Nb2 Ni1 Zn3 (space group P6_3/mmc) by r²SCAN → field gradient Vzz (Nb) 1.89 ×10²¹ V/m², field gradient's asymmetry (Nb) 0.00, quadrupole coupling size (Nb) 14.6 MHz, highest NQR line (Nb) 2.44 MHz, field gradient Vzz (Ni) -0.16 ×10²¹ V/m², field gradient's asymmetry (Ni) 0.00
Na2GeTeS4 (space group I-4) by r²SCAN → field gradient Vzz (S) -14.7 ×10²¹ V/m², field gradient's asymmetry (S) 0.92, quadrupole coupling size (S) 24.6 MHz, highest NQR line (S) 13.9 MHz
Al1 H3 Na1 (space group Imm2) by r²SCAN → field gradient Vzz (Na) 0.65 ×10²¹ V/m², field gradient's asymmetry (Na) 0.05, quadrupole coupling size (Na) 1.64 MHz, highest NQR line (Na) 0.818 MHz, field gradient Vzz (Al) -1.76 ×10²¹ V/m², field gradient's asymmetry (Al) 0.71
Al1 Fe5 Ga2 (space group I4/mmm) by r²SCAN → field gradient Vzz (Ga) -2.01 ×10²¹ V/m², field gradient's asymmetry (Ga) 0.00, quadrupole coupling size (Ga) 8.32 MHz, highest NQR line (Ga) 4.16 MHz, field gradient Vzz (Al) 1.55 ×10²¹ V/m², field gradient's asymmetry (Al) 0.00
Ag1 Ir2 Mg3 Y3 (space group P-62m) by r²SCAN → field gradient Vzz (Y) 5.33 ×10²¹ V/m², field gradient's asymmetry (Y) 0.51, field gradient Vzz (Mg) -0.53 ×10²¹ V/m², field gradient's asymmetry (Mg) 0.84, quadrupole coupling size (Mg) 2.53 MHz, highest NQR line (Mg) 0.686 MHz
MgZn (space group Cmmm) by r²SCAN → field gradient Vzz (Mg) -0.10 ×10²¹ V/m², field gradient's asymmetry (Mg) 0.82, quadrupole coupling size (Mg) 0.499 MHz, highest NQR line (Mg) 0.136 MHz, field gradient Vzz (Zn) -2.20 ×10²¹ V/m², field gradient's asymmetry (Zn) 0.30
Ba1 F8 Ru1 Tl2 (space group P2/m) by r²SCAN → field gradient Vzz (Tl) 15.1 ×10²¹ V/m², field gradient's asymmetry (Tl) 0.02, field gradient Vzz (Ba) 10.2 ×10²¹ V/m², field gradient's asymmetry (Ba) 0.83, quadrupole coupling size (Ba) 58.2 MHz, highest NQR line (Ba) 32.3 MHz
Ac1 Bi2 K1 Li2 (space group P-3m1) by r2SCAN+rVV10 → field gradient Vzz (K) -0.85 ×10²¹ V/m², field gradient's asymmetry (K) 0.00, quadrupole coupling size (K) 1.24 MHz, highest NQR line (K) 0.619 MHz, field gradient Vzz (Li) 0.20 ×10²¹ V/m², field gradient's asymmetry (Li) 0.00
Ba1 Ir2 Zn1 (space group R3m) by r²SCAN → field gradient Vzz (Ba) -18.7 ×10²¹ V/m², field gradient's asymmetry (Ba) 0.00, quadrupole coupling size (Ba) 107 MHz, highest NQR line (Ba) 53.3 MHz, field gradient Vzz (Zn) 12.5 ×10²¹ V/m², field gradient's asymmetry (Zn) 0.00
Sc1 Y1 Zn4 (space group Immm) by r²SCAN → field gradient Vzz (Zn) 7.30 ×10²¹ V/m², field gradient's asymmetry (Zn) 0.04, quadrupole coupling size (Zn) 21.5 MHz, highest NQR line (Zn) 6.46 MHz
Al1 C1 V2 (space group R-3m) by r²SCAN → field gradient Vzz (V) 0.02 ×10²¹ V/m², field gradient Vzz (Al) -3.85 ×10²¹ V/m², field gradient's asymmetry (Al) 0.00, quadrupole coupling size (Al) 13.6 MHz, highest NQR line (Al) 4.09 MHz, field gradient Vzz (C) 0.25 ×10²¹ V/m²
Cr4 Ga1 Na1 S8 (space group F-43m) by r²SCAN → field gradient Vzz (Na) 0.036 ×10²¹ V/m², field gradient's asymmetry (Na) 0.00, quadrupole coupling size (Na) 0.090 MHz, highest NQR line (Na) 0.045 MHz, field gradient Vzz (Ga) 0.188 ×10²¹ V/m², field gradient's asymmetry (Ga) 0.00
C18H16BrNO4 (space group P2_1) by r2SCAN+rVV10 → field gradient Vzz (N) -7.71 ×10²¹ V/m², field gradient's asymmetry (N) 0.18, quadrupole coupling size (N) 3.81 MHz, highest NQR line (N) 3.03 MHz, field gradient Vzz (Br) 77.9 ×10²¹ V/m², field gradient's asymmetry (Br) 0.11
Pd5 Ru1 Sc6 (space group Cmmm) by r²SCAN → field gradient Vzz (Ru) 0.86 ×10²¹ V/m², field gradient's asymmetry (Ru) 0.21, quadrupole coupling size (Ru) 9.58 MHz, highest NQR line (Ru) 2.85 MHz
C1 Hf2 In2 (space group R-3m) by r²SCAN → field gradient Vzz (Hf) 9.62 ×10²¹ V/m², field gradient's asymmetry (Hf) 0.00, quadrupole coupling size (Hf) 784 MHz, highest NQR line (Hf) 168 MHz, field gradient Vzz (In) -22.9 ×10²¹ V/m², field gradient's asymmetry (In) 0.00
Y6AsP2Se3 (space group C2/m) by r²SCAN → field gradient Vzz (As) 1.05 ×10²¹ V/m², field gradient's asymmetry (As) 0.53, quadrupole coupling size (As) 7.91 MHz, highest NQR line (As) 4.14 MHz, field gradient Vzz (P) 0.42 ×10²¹ V/m², field gradient's asymmetry (P) 0.30
SrMn2O4 (space group Pbcm) by r2SCAN+U → field gradient Vzz (Sr) 2.15 ×10²¹ V/m², field gradient's asymmetry (Sr) 0.77, quadrupole coupling size (Sr) 15.8 MHz, highest NQR line (Sr) 2.51 MHz, field gradient Vzz (Mn) 5.82 ×10²¹ V/m², field gradient's asymmetry (Mn) 0.37
Co2 La1 Ru1 (space group R3m) by r²SCAN → field gradient Vzz (La) -14.1 ×10²¹ V/m², field gradient's asymmetry (La) 0.00, quadrupole coupling size (La) 70.3 MHz, highest NQR line (La) 15.1 MHz, field gradient Vzz (Ru) 8.68 ×10²¹ V/m², field gradient's asymmetry (Ru) 0.00
Y3Rh2Sn3 (space group P-62m) by r²SCAN → field gradient Vzz (Y) 6.39 ×10²¹ V/m², field gradient's asymmetry (Y) 0.16, field gradient Vzz (Rh) 13.5 ×10²¹ V/m², field gradient's asymmetry (Rh) 0.00, field gradient Vzz (Sn) -15.6 ×10²¹ V/m², field gradient's asymmetry (Sn) 0.08
Mn1 Nb1 Rh6 (space group P4/mmm) by r²SCAN → field gradient Vzz (Nb) -1.74 ×10²¹ V/m², field gradient's asymmetry (Nb) 0.06, quadrupole coupling size (Nb) 13.5 MHz, highest NQR line (Nb) 2.25 MHz, field gradient Vzz (Mn) -0.32 ×10²¹ V/m², field gradient's asymmetry (Mn) 0.07
Sc4W2Sn3C3 (space group C2/c) by r²SCAN → field gradient Vzz (W) 14.4 ×10²¹ V/m², field gradient's asymmetry (W) 0.46
Na2 Pa2 Se6 Zr1 (space group C2/m) by r2SCAN+rVV10 → field gradient Vzz (Na) -0.16 ×10²¹ V/m², field gradient's asymmetry (Na) 0.01, quadrupole coupling size (Na) 0.393 MHz, highest NQR line (Na) 0.197 MHz, field gradient Vzz (Zr) 2.35 ×10²¹ V/m², field gradient's asymmetry (Zr) 0.74
Y2IrGe6 (space group Cmce) by r²SCAN → field gradient Vzz (Y) -6.74 ×10²¹ V/m², field gradient's asymmetry (Y) 0.05
Ag1 Ca1 F6 Sc1 (space group P4_2nm) by r²SCAN → field gradient Vzz (Sc) 1.51 ×10²¹ V/m², field gradient's asymmetry (Sc) 0.35, quadrupole coupling size (Sc) 8.02 MHz, highest NQR line (Sc) 1.70 MHz